Simulation summary

r2SCAN+U predicts that the lithium vanadium fluoride Li3V2F8 (No. 14) has a spontaneous magnetization of 0.42 T and a spin polarisation at the Fermi level of 100 %.

r2SCAN + spin-orbit coupling gives Ag2GeMgTe4 (No. 121) (remark: The undoped crystal's own electrons and holes change the coefficient by 10 μV/K or more up to 10¹⁸ per cm³ at 300 K, up to 10¹⁹ at 600 K and up to 10²⁰ at 900 K, and the second set's often at heavier doping and lower temperature too. Those values, of which some even have their sign reversed, hang on the gap, and on giving electrons and holes the same relaxation time. r2SCAN usually makes a gap too narrow. HSE06 gives these bands a gap of 0.60 eV) an intrinsic charge-carrier density (ni, 300 K) of 4.9e+16 cm^-3, an intrinsic charge-carrier density (ni, 600 K) of 2.2e+18 cm^-3 and an intrinsic charge-carrier density (ni, 900 K) of 1.3e+19 cm^-3.

DFT-r2SCAN predicts that the Sc-Pd-Au compound Sc2Pd4Au3 (No. 12) has a 3d orbital population per Sc atom (occupied states) of 1.7, an occupied Sc 3d band centre relative to EF of -2.82 eV, a 4d orbital population per Pd atom (occupied states) of 9.4, an occupied Pd 4d band centre relative to EF of -2.81 eV, a 5d orbital population per Au atom (occupied states) of 9.7 and an occupied Au 5d band centre relative to EF of -4.77 eV.

DFT-r2SCAN gives the Mn-Al compound MnAl5 (No. 182) a G-modulus of 65.3 GPa, a Young's modulus E of 155 GPa, a ν of 0.19, a D_calc of 3.52 g/cc, a bulk modulus of elasticity of 82.3 GPa and a universal anisotropy index A^U of 0.00.